Within r2SCAN, Y<sub>3</sub>RhIr<sub>2</sub> in P4/mmm is found to have an interband ε2 (0.5 eV) of 118, an interband ε2 (0.75 eV) of 69, an interband ε2 (1 eV) of 41, an interband ε2 (1.25 eV) of 27, an interband ε2 (1.5 eV) of 18 and an interband ε2 (2 eV) of 9.4. KTl<sub>2</sub>CrCl<sub>6</sub> in P2<sub>1</sub>/c was studied in r2SCAN+U+rVV10, where its band centre from the valence band top (filled shells, Cr 3d) equals -2.33 eV, its electrons per atom (filled shells, Cl 3p) equals 5.5 and its band centre from the valence band top (filled shells, Cl 3p) equals -1.97 eV. Within r2SCAN, LaIn<sub>2</sub>Sn<sub>2</sub> in Cmcm is found to have a plasma frequency of 5.26 eV, a rms Fermi velocity of 6.80 ×10⁵ m/s, a resistivity times mean free path of 13.4 ×10⁻¹⁶ Ω m², a lowest plasma frequency of 4.57 eV, a highest plasma frequency of 5.80 eV and a resistivity times mean free path along best axis of 11.5 ×10⁻¹⁶ Ω m². Free holes in GeSb<sub>2</sub>Te<sub>4</sub> in R3m was studied in HSE06+SOC, where its Seebeck coefficient at 300 K (doping 1e+18 per cm³) equals 46 μV/K, its Seebeck coefficient at 300 K (doping 1e+19 per cm³) equals 82 μV/K, its Seebeck coefficient at 300 K (doping 1e+20 per cm³) equals 52 μV/K and its Seebeck coefficient at 300 K (doping 1e+21 per cm³) equals 22 μV/K. Within r2SCAN+rVV10, tetragonal SnCaSr$_{2}$N in P4/mmm is found to have an electrons per atom (filled shells, Sn 5s) of 1.7, a band centre from the Fermi level (filled shells, Sn 5s) of -6.29 eV, an electrons per atom (filled shells, Sn 5p) of 4.0, a band centre from the Fermi level (filled shells, Sn 5p) of -0.72 eV, an electrons per atom (filled shells, N 2p) of 4.8 and a band centre from the Fermi level (filled shells, N 2p) of -0.99 eV. GdYCr2O8 in I-4m2 was studied in r2SCAN+U, where its electrons per atom (filled shells, Cr 3d) equals 3.9, its band centre from the valence band top (filled shells, Cr 3d) equals -5.09 eV, its electrons per atom (filled shells, O 2p) equals 4.8 and its band centre from the valence band top (filled shells, O 2p) equals -4.17 eV. YMg<sub>2</sub>Pt<sub>9</sub> in R-3m was studied in r2SCAN, where its states at the Fermi level per eV per atom of its element (Y 4d) equals 0.49 and its states at the Fermi level per eV per atom of its element (Pt 5d) equals 0.61. As on Al's site in Sr3AlAs3 in Cmce was studied in r2SCAN+rVV10 with HSE06 band edges, where its zero phonon line (electron capture at charge +1) equals 0.97 eV, its relaxation energy (electron capture at charge +1) equals 0.29 eV, its mean phonon energy (electron capture at charge +1) equals 22 meV, its lower bound on the Huang Rhys factor (electron capture at charge +1) equals 13.2, its classical barrier to nonradiative capture (electron capture at charge +1) equals 0.40 eV and its emission peak if radiative (electron capture at charge +1) equals 0.68 eV.